Simulation summary

r²SCAN+U, scaled to measurement predicts that rosiaite-type CaSb₂O₆ has a photoluminescence (PL) emission energy of divalent manganese from r2SCAN with a Hubbard U correction of 2.49 eV.